## chalcopyrite CuBSe2 [I-42d]
AFQMC on cohesion (with the RPA's size correction) results
cohesive energy by AFQMC: 3.97 eV per atom
share of the cohesive energy that comes from correlation: 47 %

## trigonal MoZr2TiN4 [P3m1]
PET-OMat-S (machine-learned potential) results
volume: 11.2 Å³/atom

## rhombohedral InZn8Y3 [R3m]
DFT (r2SCAN) results
electrons per atom (filled shells, Y 4d): 2.7
band centre from the Fermi level (filled shells, Y 4d): -2.13 eV
electrons per atom (filled shells, Zn 3d): 10
band centre from the Fermi level (filled shells, Zn 3d): -7.58 eV
electrons per atom (filled shells, In 5s): 1.4
band centre from the Fermi level (filled shells, In 5s): -5.97 eV

## K3CrPu2Se6 [C2/m]
r2SCAN+rVV10 results
electron density of states mass: 3.6 m_e
effective density of conduction states at 300 K: 1.7e+20 per cm³
distance to the next conduction band of its spin: 0.00 eV
distance to the conduction bottom of the other spin: 1.10 eV
hole mass: 0.72 m_e
hole density of states mass: 0.67 m_e

## monoclinic Zn2PbCs2Se4 [C2/m]
r2SCAN+rVV10 results
energy above hull: 18 meV/atom
cohesive energy: 3.13 eV/atom
density: 5.63 g/cm³
formation energy with spin-orbit coupling: -1.008 eV/atom

## tetragonal Al2La3 [P4/mbm]
DFT (r2SCAN) results
permittivity at 633 nm (ε1): -5.3
permittivity at 633 nm (ε2): 16

## monoclinic AgPd3Mg [C2/c]
DFT (r2SCAN) results
plasma frequency: 5.06 eV
rms Fermi velocity: 7.02 ×10⁵ m/s
resistivity times mean free path: 14.3 ×10⁻¹⁶ Ω m²
lowest plasma frequency: 4.19 eV
highest plasma frequency: 5.50 eV
resistivity times mean free path along best axis: 11.9 ×10⁻¹⁶ Ω m²

## LaRh3–ZnTe(001) interface
r2SCAN with HSE06 band edges results
remark: this method failed its lab check
electron barrier: 0.38 eV
hole barrier: 1.58 eV

## orthorhombic SnTlPt2 [Pmmn]
DFT (r2SCAN) results
states at Fermi level with spin-orbit coupling: 0.37 per eV per atom

## Te2As2Se, neutral vacancy on the As sublattice in a sheet, 60-atom supercell
DFT-PBEsol results
remark: doubtful
work function: 4.92 eV

## triclinic UTeCl9 [P-1]
r2SCAN+rVV10 results
theoretical band gap: 1.68 eV

## orthorhombic Al4CoLa [Pmma]
DFT (r2SCAN) results
shear modulus: 66 GPa
Young's modulus: 158 GPa

## hexagonal CdAt2 [P63mc]
GAM results
hole mass (harmonic mean over directions): 0.602 m_e

## bilayer Cu3Te2O6Br2
r2SCAN+rVV10 results
work of separation: 0.267 J/m²
shear stiffness: 18.1 GPa/nm
gap between the layers' outermost nuclei: 2.16 Å

## P21/c Mg3P2O8(011) on P4mm BaTiO3(210)
r2SCAN+rVV10 with HSE06 band edges results
valence offset (film less substrate): -2.48 eV
conduction offset (film less substrate): 1.48 eV

## monoclinic RuN4H14S2O6 [P21/c]
r2SCAN+rVV10 results
quadrupole coupling size (S): 26.3 MHz
highest NQR line (S): 13.6 MHz